{"compound": "CuTa2O6", "space_group": "C2/m, #12", "method": "r²SCAN", "volume [Å³/atom]": 12.0}
{"compound": "Ag (111)/Sr-terminated SrZrO3 (101) interface", "method": "r2SCAN+rVV10", "remark": "this method failed a lab check: a work of adhesion's change between two substrates", "work of separation W_sep [J/m^2]": 0.71, "interfacial work of adhesion (bounded above by 2γ of the metal) [J/m^2]": 0.71, "angle of contact [°]": 115}
{"compound": "C4H10F4GeS2", "space_group": "P2_1/c, #14", "system": "1.5 GPa", "method": "rVV10", "remark": "doubtful", "effective mass of electrons [mₑ]": 3.78}
{"compound": "NbMo8", "space_group": "I4/mmm", "method": "r²SCAN", "modulus of rigidity (G) [GPa]": 121, "tensile modulus [GPa]": 313, "Poisson's ratio": 0.30, "calculated density [g cm⁻³]": 9.99, "bulk modulus (K) [GPa]": 261, "universal elastic anisotropy (AU)": 0.28}
{"compound": "Zr2CoNi", "space_group": "P2_1/m, #11", "system": "+0.5% (001) biaxial strain", "method": "r²SCAN", "volume [Å³/atom]": 16.3}
{"compound": "AuSiTe", "space_group": "Pnma", "method": "r2SCAN+rVV10", "Au-5d N(EF) per eV per Au atom": 0.039, "Si-3p N(EF) per eV per Si atom": 0.18, "Te-5s N(EF) per eV per Te atom": 0.003, "Te-5p N(EF) per eV per Te atom": 0.25}
{"compound": "Ca4AgAu5", "space_group": "P4/mmm, #123", "method": "r²SCAN", "400–700 nm absorption cross section per volume of a sphere in water in the small-particle limit [μm²/μm³]": 32, "700–1350 nm absorption cross section per volume of a sphere in water in the small-particle limit [μm²/μm³]": 6.8}
{"compound": "Ca3La3Pt4", "space_group": "Amm2, #38", "method": "r²SCAN", "incompressibility [GPa]": 65}
{"compound": "ZrNi2P2", "space_group": "I4/mmm, #139", "method": "r²SCAN", "Vzz at the Zr nucleus [×10²¹ V/m²]": -2.20, "ηQ(Zr)": 0.00, "unsigned quadrupole coupling constant (QCC) of Zr [MHz]": 9.38, "highest NQR transition frequency for Zr [MHz]": 2.81, "Vzz at the Ni nucleus [×10²¹ V/m²]": 1.60, "ηQ(Ni)": 0.00}
{"compound": "stannite Cu2ZnSiTe4", "space_group": "I-42m", "expt.": "band gap 1.47 eV (stannite, 300 K, direct)", "method": "HISS+SOC", "theoretical lowest direct bandgap [eV]": 1.298}
{"compound": "Mg6AuSn", "space_group": "P4/mmm, #123", "method": "r²SCAN", "closest Mg–Au contact distance [Å]": 2.98, "shortest Mg–Mg distance [Å]": 2.98, "closest Mg–Sn contact distance [Å]": 3.06}
{"compound": "Mg3WN4", "space_group": "Pmn2_1, #31", "system": "nitrogen vacancy (VN), 2a (0, 0.14, 0.6), allowed μi giving the lowest defect ΔHf", "method": "r2SCAN with HSE06 band edges", "remark": "further charges may be stable", "defect formation energy of the -3 charge state for EF at the valence band edge [eV]": 16.47}
{"compound": "ScPd5B", "space_group": "P4/mmm, #123", "method": "r²SCAN", "plasma energy [eV]": 3.97, "rms band velocity at the Fermi level [×10⁵ m/s]": 4.81, "ρ0λ product [×10⁻¹⁶ Ω m²]": 16.4, "smallest principal plasma frequency [eV]": 3.67, "max. plasma freq. [eV]": 4.12, "ρλ along the most favorable axis [×10⁻¹⁶ Ω m²]": 15.4}
{"compound": "AgNbS3", "space_group": "Cmcm, #63", "system": "evaluated at temperature T = 300 K", "method": "r²SCAN", "lattice thermal conductivity κL of an individual 100 nm crystallite along the a axis [W m-1 K-1]": 5.5, "b-axis lattice thermal conductivity of a single 100 nm grain [W m-1 K-1]": 1.0, "single-grain lattice thermal conductivity κl (c axis, 100 nm grain) [W m-1 K-1]": 5.9}
{"compound": "Sr2PtCuGa4", "space_group": "Amm2, #38", "method": "r²SCAN", "400–700 nm absorption cross section per volume of a sphere in water in the small-particle limit [μm²/μm³]": 23, "700–1350 nm absorption cross section per volume of a sphere in water in the small-particle limit [μm²/μm³]": 5.7}
{"compound": "Al (111)/Pb-terminated PbTiO3 (100) interface", "method": "r2SCAN+rVV10", "remark": "this method failed its lab check", "work of separation W_sep [J/m^2]": 0.78, "interfacial work of adhesion (bounded above by 2γ of the metal) [J/m^2]": 0.78, "angle of contact [°]": 104}
{"compound": "LaTi2O5", "space_group": "Pmmn, #59", "method": "r²SCAN", "distance to the convex hull [meV atom⁻¹]": 62, "cohesive energy Ec [eV atom⁻¹]": 6.87, "calculated density [g cm⁻³]": 4.85}
{"compound": "Ca2Mn12As7", "space_group": "P-6, #174", "method": "r²SCAN", "number of 3d electrons per manganese atom in filled states": 5.7, "band center ε_3d − EF of occupied Mn states [eV]": -3.07, "number of 4s electrons per arsenic atom in filled states": 1.7, "band center ε_4s − EF of occupied As states [eV]": -12.23, "number of 4p electrons per arsenic atom in filled states": 4.4, "band center ε_4p − EF of occupied As states [eV]": -4.27}
{"compound": "Si (001) with an YRh overlayer", "method": "r²SCAN", "interfacial energy γ [J/m^2]": -0.45}
{"compound": "UWO5", "space_group": "P2221", "method": "r2SCAN+U shifted to the HSE06 gap", "n∞": 2.44, "optical permittivity ε_opt": 5.95, "refractive index at 589 nm": 2.19, "static electronic birefringence": 0.240, "birefringence (λ = 589 nm)": 0.552, "energy at which direct absorption first reaches 1 per micrometre [eV]": 1.17}
{"compound": "Sc2InAl3N6", "space_group": "P3m1", "method": "r²SCAN", "harmonic mean of the directional hole effective masses [mₑ]": 0.660}
{"compound": "Ca2GaRhO5", "space_group": "Cmc2_1, #36", "system": "evaluated at temperature T = 300 K", "method": "r²SCAN", "cubic-to-harmonic force ratio in percent at classical thermal displacements": 16, "% of heat-carrying phonon scattering from 4ph processes": 7, "100 × κC/(κP + κC)": 7}
{"compound": "Sn6SiC", "space_group": "P3m1, #156", "system": "+1.5% (0001) biaxial strain", "method": "GFN1-xTB (tight binding)", "E_strain [meV atom⁻¹]": 2.423, "half-trace of the in-plane stress tensor (compression negative) [GPa]": 0.842}
{"compound": "Zr3PdPt2Zn2Al", "space_group": "Amm2, #38", "method": "r²SCAN", "modulus of rigidity (G) [GPa]": 55.4, "tensile modulus [GPa]": 148, "Poisson's ratio": 0.34, "calculated density [g cm⁻³]": 9.82, "bulk modulus (K) [GPa]": 154, "universal elastic anisotropy (AU)": 0.87}
{"compound": "Sr2PtZn3Ga4", "space_group": "P-4m2", "method": "r²SCAN", "Vzz at the Sr nucleus [×10²¹ V/m²]": -0.86, "ηQ(Sr)": 0.17, "unsigned quadrupole coupling constant (QCC) of Sr [MHz]": 6.33, "highest NQR transition frequency for Sr [MHz]": 1.05}
{"compound": "SnInS2Br", "space_group": "P2_1/m, #11", "system": "sheet, 2-layer", "method": "SCAN", "CBM depth below vacuum [eV]": 4.65}
{"compound": "ScTiN2", "space_group": "P4/mmm, #123", "method": "r²SCAN", "N(EF) [per eV per atom]": 0.28}
{"compound": "NdYS3", "space_group": "Pnma, #62", "method": "r²SCAN", "b-axis electron effective mass [mₑ]": 0.38, "electron effective mass me* along the c direction [mₑ]": 0.40, "me*[100] [mₑ]": 0.44}
{"compound": "Rb2CrF5", "space_group": "Pnma, #62", "system": "evaluated at temperature T = 300 K", "method": "r2SCAN+U", "phonon thermal conductivity [W m-1 K-1]": 0.93, "isotopically pure κph [W m-1 K-1]": 0.93, "lattice thermal conductivity κL for 100 nm grains [W m-1 K-1]": 0.86, "lattice component of thermal diffusivity [mm²/s]": 0.41, "CV per unit volume [MJ/(m³ K)]": 2.24, "Cv-weighted anharmonic phonon linewidth as % of frequency": 5.0}
{"compound": "Ge3SeTe2", "space_group": "Pmmn, #59", "system": "[100] axis strained uniaxially by +2.4%", "method": "HSE06", "theoretical band gap [eV]": 0.55}
{"compound": "BiAu3O6", "space_group": "C2/m, #12", "method": "r²SCAN", "Bader volume averaged over Bi sites [Å³]": 17.3, "Bader volume averaged over Au sites [Å³]": 18.7, "Bader volume averaged over O sites [Å³]": 12.1}
{"compound": "monoclinic HfO2", "system": "oxygen vacancy neighboring a magnesium substitutional on hafnium (VO–MgHf)", "method": "PBE0", "remark": "at or just beyond a band edge in HSE06", "(2-/3-) defect level above the top of the valence band [eV]": 6.18, "(2-/3-) defect level below the bottom of the conduction band [eV]": 0.27}